crystal  space group  theory  remark  formation energy [eV per atom]
AlTaTiC  P-6m2, No. 187  LDA+SOC  doubtful: it includes the strain energy of another functional's geometry  -0.70